Computed values

At the r2SCAN+rVV10 level, C$_{14}$H$_{18}$O$_2$ (#2) shows a nearest neighbours (H–O) of 0.98 Å, a nearest neighbours (C–H) of 1.08 Å, a nearest neighbours (C–O) of 1.22 Å and a nearest neighbours (C–C) of 1.33 Å. At the r²SCAN level, C$_2$PSnV$_4$ (#187) shows a nearest neighbours (V–C) of 2.03 Å, a nearest neighbours (V–P) of 2.40 Å and a nearest neighbours (V–Sn) of 2.88 Å. According to r²SCAN, CrEuO$_6$Po (#163) has a nearest neighbours (Cr–O) of 1.94 Å, a nearest neighbours (Po–O) of 2.08 Å and a nearest neighbours (Eu–O) of 2.38 Å. According to r2SCAN+rVV10, K$_2$Pa$_2$Se$_6$U (#12) has a nearest neighbours (Pa–Se) of 2.90 Å, a nearest neighbours (U–Se) of 2.95 Å and a nearest neighbours (K–Se) of 3.28 Å. At the r²SCAN level, BaAg6Si2 (P4/mmm) shows a nearest neighbours (Si–Si) of 2.47 Å, a nearest neighbours (Ag–Si) of 2.64 Å, a nearest neighbours (Ag–Ag) of 2.85 Å and a nearest neighbours (Ba–Ag) of 3.42 Å. At the r²SCAN level, ScSiSm (#139) shows a nearest neighbours (Sc–Si) of 2.88 Å and a nearest neighbours (Sm–Si) of 3.13 Å. According to r²SCAN, Au$_4$Ba$_3$Ca$_2$Mg$_2$ (#164) has a nearest neighbours (Mg–Au) of 2.79 Å, a nearest neighbours (Ca–Au) of 2.96 Å and a nearest neighbours (Ba–Au) of 3.44 Å. According to r²SCAN, ZrPd14Ag (P4/mmm) has a nearest neighbours (Pd–Pd) of 2.77 Å, a nearest neighbours (Zr–Pd) of 2.78 Å and a nearest neighbours (Pd–Ag) of 2.79 Å. At the r²SCAN level, Ir$_2$Ti$_3$V$_3$ (#25) shows a nearest neighbours (V–V) of 2.40 Å, a nearest neighbours (Ti–V) of 2.41 Å, a nearest neighbours (Ti–Ti) of 2.45 Å, a nearest neighbours (V–Ir) of 2.69 Å and a nearest neighbours (Ti–Ir) of 2.70 Å. At the r2SCAN+rVV10 level, Ba$_4$I$_2$SbTe (#10) shows a nearest neighbours (Ba–Sb) of 3.38 Å, a nearest neighbours (Ba–Te) of 3.45 Å and a nearest neighbours (Ba–I) of 3.59 Å. According to r2SCAN+rVV10, PdSe$_3$TlU (#63) has a nearest neighbours (Pd–Se) of 2.52 Å, a nearest neighbours (U–Se) of 2.78 Å and a nearest neighbours (Tl–Pd) of 3.30 Å. At the r2SCAN+U level, CoNiO$_6$Sr$_2$ (#139) shows a nearest neighbours (Co–O) of 1.81 Å, a nearest neighbours (Ni–O) of 1.92 Å and a nearest neighbours (Sr–O) of 2.69 Å. According to r²SCAN, Al$_8$CoRh$_2$ (#71) has a nearest neighbours (Co–Al) of 2.55 Å and a nearest neighbours (Rh–Al) of 2.56 Å. According to r²SCAN, CdEu$_2$Tl (#225) has a nearest neighbours (Eu–Cd) of 3.40 Å and a nearest neighbours (Eu–Tl) of 3.40 Å. At the r²SCAN level, Ba$_2$O$_6$RuSr (#87) shows a nearest neighbours (Ru–O) of 1.90 Å, a nearest neighbours (Sr–O) of 2.40 Å and a nearest neighbours (Ba–O) of 2.77 Å. According to r²SCAN, HfRu$_2$Ti (#225) has a nearest neighbours (Hf–Ru) of 2.73 Å and a nearest neighbours (Ti–Ru) of 2.73 Å. According to r²SCAN, AgMn$_3$Ni$_{12}$ (#123) has a nearest neighbours (Mn–Ni) of 2.50 Å, a nearest neighbours (Ni–Ni) of 2.50 Å and a nearest neighbours (Ni–Ag) of 2.53 Å. According to r2SCAN+U, Nb$_2$O$_8$PuRb$_3$ (#164) has a nearest neighbours (Nb–O) of 1.79 Å, a nearest neighbours (Pu–O) of 2.36 Å and a nearest neighbours (Rb–O) of 2.65 Å. According to r²SCAN, CuSc$_4$Zn (#123) has a nearest neighbours (Sc–Cu) of 2.81 Å and a nearest neighbours (Sc–Zn) of 2.89 Å. At the r²SCAN level, CaGeHNi (#129) shows a nearest neighbours (Ca–H) of 2.31 Å and a nearest neighbours (Ni–Ge) of 2.32 Å. At the r²SCAN level, Ti7Nb3Ga3Sb3 (P-62m) shows a nearest neighbours (Ti–Ti) of 2.52 Å, a nearest neighbours (Nb–Ga) of 2.68 Å and a nearest neighbours (Ti–Sb) of 2.75 Å. At the r2SCAN+U level, Mn$_4$O$_8$Sn (#12) shows a nearest neighbours (Mn–O) of 1.87 Å and a nearest neighbours (Sn–O) of 2.02 Å. At the r2SCAN+rVV10 level, H$_3$N (#198) shows a nearest neighbours (N–H) of 1.02 Å. At the r²SCAN level, FrO$_6$Os$_2$ (#227) shows a nearest neighbours (Os–O) of 1.91 Å and a nearest neighbours (Fr–O) of 3.17 Å.